At the HSE06 level, Na2C2O4 in #2 shows a magnetic moment of 0.0 μB/atom.
At the AM05 level, Al in #225 (+1.6% biaxial strain in (111), no Poisson relaxation) shows a resistivity times mean free path, ρλ (in the basal plane) of 4.951 10⁻¹⁶ Ω m², a resistivity times mean free path, ρλ (along c) of 5.076 10⁻¹⁶ Ω m², an energy relative to the unstrained cell of 4.849 meV/atom and a mean in-plane stress, positive in tension of 2.968 GPa.
At the MACE-MPA-0 (machine-learned potential) level, silver subfluoride (Ag2F) in P-3m1 (+2% uniaxial strain along [1-100], other dimensions held) shows a lowest optical phonon at the zone centre (negative if imaginary) of 77.40 cm⁻¹.
At the HSE06 level, Cu4Na5O9 in #12 shows a band gap by HSE06 of 2.55 eV.
At the GW (G0W0 from PBE) level, rock-salt BaTe shows a theoretical smallest direct gap of 2.866 eV.
At the PBE level, U3Bi2N2 in I4/mmm shows a magnetic moment of 0.9 μB/atom.
According to PBEsol, wurtzite GaN in P63mc (-1% uniaxial strain along [0001]) has a static dielectric constant of 10. As measured, unstrained GaN (P63mc) has a static permittivity of 9 (300 K).
At the r²SCAN level, ThCO4 in #141 shows a magnetic moment of 0.0 μB/atom.
According to rev-vdW-DF2, a nanosheet of SnF4 in #139 (N = 3 layers) has a cleavage energy of 0.4 J/m2.
According to PBE+U, zinc-blende ZnTe (P = 1 GPa) has an electron effective mass of 0.10 m_e. When ZnTe (cubic (Td), F-43m) at ambient pressure is measured, the electron mass is 0.12 m_e (single crystal).
At the r2SCAN+U+rVV10 level, CdNi2O4 in I41/amd shows a theoretical band gap of 0.1 eV.
At the r2SCAN+rVV10 level, SnZnK2Se4 in #121 shows a formation energy of -1.0 eV/atom.